| compound | space group | functional | result |
|---|---|---|---|
| orthorhombic Mg3CaO4 | Cmmm | r²SCAN | field gradient Vzz (Ca) 1.41 ×10²¹ V/m²; field gradient's asymmetry (Ca) 0.84; quadrupole coupling size (Ca) 1.39 MHz; highest NQR line (Ca) 0.276 MHz |
| RbGdNiO3 | Cmcm | r2SCAN+U | field gradient Vzz (Rb) 5.52 ×10²¹ V/m²; field gradient's asymmetry (Rb) 0.19; quadrupole coupling size (Rb) 17.8 MHz; highest NQR line (Rb) 8.96 MHz; field gradient Vzz (Gd) 20.9 ×10²¹ V/m²; field gradient's asymmetry (Gd) 0.53 |
| trigonal Cu8Pd3Ca | P3m1 | r²SCAN | field gradient Vzz (Ca) 0.43 ×10²¹ V/m²; field gradient's asymmetry (Ca) 0.00; quadrupole coupling size (Ca) 0.424 MHz; highest NQR line (Ca) 0.091 MHz |
| tetragonal ZnRhGe | P4/nmm | r²SCAN | field gradient Vzz (Rh) -6.59 ×10²¹ V/m²; field gradient's asymmetry (Rh) 0.00; field gradient Vzz (Zn) -0.23 ×10²¹ V/m²; field gradient's asymmetry (Zn) 0.00; quadrupole coupling size (Zn) 0.669 MHz; highest NQR line (Zn) 0.201 MHz |
| Mg6FeGa2 | P-62m | r²SCAN | field gradient Vzz (Fe) 1.72 ×10²¹ V/m²; field gradient's asymmetry (Fe) 0.37; field gradient Vzz (Ga) 7.15 ×10²¹ V/m²; field gradient's asymmetry (Ga) 0.17; quadrupole coupling size (Ga) 29.6 MHz; highest NQR line (Ga) 14.8 MHz |
| cubic Bi12Rh4Ca | Im-3 | r2SCAN+rVV10 | field gradient Vzz (Ca) 0.00 ×10²¹ V/m²; field gradient Vzz (Bi) -31.5 ×10²¹ V/m²; field gradient's asymmetry (Bi) 0.24; quadrupole coupling size (Bi) 321 MHz; highest NQR line (Bi) 53.3 MHz |
| triclinic C28H26Mn2N4O10 | P-1 | r2SCAN+rVV10 | field gradient Vzz (Mn) 4.80 ×10²¹ V/m²; field gradient's asymmetry (Mn) 0.60; quadrupole coupling size (Mn) 38.3 MHz; highest NQR line (Mn) 10.8 MHz |
| Sr2Sc2Bi2P | I4/mmm | r2SCAN+rVV10 | field gradient Vzz (Sr) -5.87 ×10²¹ V/m²; field gradient's asymmetry (Sr) 0.00; quadrupole coupling size (Sr) 43.3 MHz; highest NQR line (Sr) 7.22 MHz; field gradient Vzz (Sc) -9.36 ×10²¹ V/m²; field gradient's asymmetry (Sc) 0.27 |
| hexagonal Co7V | P-6m2 | r²SCAN | field gradient Vzz (V) -1.10 ×10²¹ V/m²; field gradient's asymmetry (V) 0.00; quadrupole coupling size (V) 1.38 MHz; highest NQR line (V) 0.295 MHz |
| tetragonal In5CuSc | P4/mmm | r²SCAN | field gradient Vzz (Sc) -0.41 ×10²¹ V/m²; field gradient's asymmetry (Sc) 0.00; quadrupole coupling size (Sc) 2.20 MHz; highest NQR line (Sc) 0.471 MHz; field gradient Vzz (Cu) 0.55 ×10²¹ V/m²; field gradient's asymmetry (Cu) 0.00 |
| tetragonal PtRu2Y3 | P4/mmm | r²SCAN | field gradient Vzz (Ru) 0.98 ×10²¹ V/m²; field gradient's asymmetry (Ru) 0.00; quadrupole coupling size (Ru) 10.9 MHz; highest NQR line (Ru) 3.27 MHz |
| ScCrO2Br2 | Pmm2 | r2SCAN+U+rVV10 | field gradient Vzz (Sc) -3.14 ×10²¹ V/m²; field gradient's asymmetry (Sc) 0.45; quadrupole coupling size (Sc) 16.7 MHz; highest NQR line (Sc) 3.51 MHz; field gradient Vzz (Cr) -2.65 ×10²¹ V/m²; field gradient's asymmetry (Cr) 0.32 |
| triclinic C14H15ClN2O2S | P-1 | r2SCAN+rVV10 | field gradient Vzz (S) 21.0 ×10²¹ V/m²; field gradient's asymmetry (S) 0.55; quadrupole coupling size (S) 35.2 MHz; highest NQR line (S) 18.5 MHz; field gradient Vzz (Cl) 34.7 ×10²¹ V/m²; field gradient's asymmetry (Cl) 0.10 |
| tetragonal In3CuLa12 | P4/mmm | r²SCAN | field gradient Vzz (Cu) 1.38 ×10²¹ V/m²; field gradient's asymmetry (Cu) 0.00; quadrupole coupling size (Cu) 7.34 MHz; highest NQR line (Cu) 3.67 MHz |
| orthorhombic Pd4Y | Imma | r²SCAN | field gradient Vzz (Y) 0.80 ×10²¹ V/m²; field gradient's asymmetry (Y) 0.44 |
| rhombohedral Pu2AsS | R-3m | r²SCAN | field gradient Vzz (As) 0.28 ×10²¹ V/m²; field gradient's asymmetry (As) 0.00; quadrupole coupling size (As) 2.12 MHz; highest NQR line (As) 1.06 MHz; field gradient Vzz (S) -1.05 ×10²¹ V/m²; field gradient's asymmetry (S) 0.00 |
| monoclinic C12H13ClO | Cc | r2SCAN+rVV10 | field gradient Vzz (O) 16.5 ×10²¹ V/m²; field gradient's asymmetry (O) 0.67; quadrupole coupling size (O) 10.2 MHz; highest NQR line (O) 2.85 MHz; field gradient Vzz (Cl) 34.8 ×10²¹ V/m²; field gradient's asymmetry (Cl) 0.12 |
| monoclinic C7H6MnN4O2 | P2_1/c | r2SCAN+rVV10 | field gradient Vzz (Mn) 2.93 ×10²¹ V/m²; field gradient's asymmetry (Mn) 0.66; quadrupole coupling size (Mn) 23.4 MHz; highest NQR line (Mn) 6.55 MHz |
| triclinic C5H10Cl3MoO2 | P-1 | r2SCAN+rVV10 | field gradient Vzz (Mo) 13.0 ×10²¹ V/m²; field gradient's asymmetry (Mo) 0.07; quadrupole coupling size (Mo) 6.94 MHz; highest NQR line (Mo) 2.08 MHz |
| hexagonal Sn3Rh2Ti3 | P-62m | r²SCAN | field gradient Vzz (Ti) 4.49 ×10²¹ V/m²; field gradient's asymmetry (Ti) 0.14; quadrupole coupling size (Ti) 26.8 MHz; highest NQR line (Ti) 5.73 MHz; field gradient Vzz (Rh) 1.86 ×10²¹ V/m²; field gradient's asymmetry (Rh) 0.05 |
| orthorhombic Co2Zr2Mg | Immm | r²SCAN | field gradient Vzz (Mg) 2.59 ×10²¹ V/m²; field gradient's asymmetry (Mg) 0.60; quadrupole coupling size (Mg) 12.5 MHz; highest NQR line (Mg) 3.53 MHz; field gradient Vzz (Zr) -1.31 ×10²¹ V/m²; field gradient's asymmetry (Zr) 0.58 |
| Ti9C2N4 | P-3c1 | r²SCAN | field gradient Vzz (C) 0.43 ×10²¹ V/m²; field gradient's asymmetry (C) 0.00 |
| trigonal PtLiRbBr6 | P312 | r2SCAN+rVV10 | field gradient Vzz (Rb) -3.47 ×10²¹ V/m²; field gradient's asymmetry (Rb) 0.00; quadrupole coupling size (Rb) 11.2 MHz; highest NQR line (Rb) 5.60 MHz; field gradient Vzz (Li) 0.023 ×10²¹ V/m²; field gradient's asymmetry (Li) 0.00 |
| monoclinic TiMnNa2S4 | P2/m | r²SCAN | field gradient Vzz (Mn) 2.20 ×10²¹ V/m²; field gradient's asymmetry (Mn) 0.03; quadrupole coupling size (Mn) 17.5 MHz; highest NQR line (Mn) 5.26 MHz; field gradient Vzz (Ti) 0.90 ×10²¹ V/m²; field gradient's asymmetry (Ti) 0.88 |
| orthorhombic Cs2CN2 | Immm | r2SCAN+rVV10 | field gradient Vzz (Cs) 7.20 ×10²¹ V/m²; field gradient's asymmetry (Cs) 0.49; quadrupole coupling size (Cs) 0.597 MHz; highest NQR line (Cs) 0.125 MHz; field gradient Vzz (C) -3.77 ×10²¹ V/m²; field gradient's asymmetry (C) 0.03 |
| rhombohedral GaAgBa2 | R3m | r2SCAN+rVV10 | field gradient Vzz (Ag) 15.5 ×10²¹ V/m²; field gradient's asymmetry (Ag) 0.00 |
| monoclinic ScAu2NiO6 | C2/c | r2SCAN+U | field gradient Vzz (Ni) -9.56 ×10²¹ V/m²; field gradient's asymmetry (Ni) 0.13; quadrupole coupling size (Ni) 37.4 MHz; highest NQR line (Ni) 18.8 MHz; field gradient Vzz (Sc) 6.68 ×10²¹ V/m²; field gradient's asymmetry (Sc) 0.60 |
| tetragonal Rh3RuY2Si4 | P-4m2 | r²SCAN | field gradient Vzz (Y) -4.77 ×10²¹ V/m²; field gradient's asymmetry (Y) 0.12; field gradient Vzz (Ru) 1.79 ×10²¹ V/m²; field gradient's asymmetry (Ru) 0.00; quadrupole coupling size (Ru) 19.9 MHz; highest NQR line (Ru) 5.97 MHz |
| Ca2LaCu9 | R-3m | r²SCAN | field gradient Vzz (Ca) -0.24 ×10²¹ V/m²; field gradient's asymmetry (Ca) 0.00; quadrupole coupling size (Ca) 0.241 MHz; highest NQR line (Ca) 0.052 MHz; field gradient Vzz (La) 12.4 ×10²¹ V/m²; field gradient's asymmetry (La) 0.00 |
| tetragonal Cu2Sc | I4/mmm | r²SCAN | field gradient Vzz (Sc) 0.50 ×10²¹ V/m²; field gradient's asymmetry (Sc) 0.00; quadrupole coupling size (Sc) 2.64 MHz; highest NQR line (Sc) 0.567 MHz; field gradient Vzz (Cu) -1.06 ×10²¹ V/m²; field gradient's asymmetry (Cu) 0.00 |
| cubic IrTe2 (iridium ditelluride) | Pa-3 | r²SCAN | field gradient Vzz (Te) 4.29 ×10²¹ V/m²; field gradient's asymmetry (Te) 0.00 |
| orthorhombic AlCrZr | Imma | r²SCAN | field gradient Vzz (Zr) -3.16 ×10²¹ V/m²; field gradient's asymmetry (Zr) 0.37; quadrupole coupling size (Zr) 13.5 MHz; highest NQR line (Zr) 3.94 MHz; field gradient Vzz (Cr) -2.45 ×10²¹ V/m²; field gradient's asymmetry (Cr) 0.25 |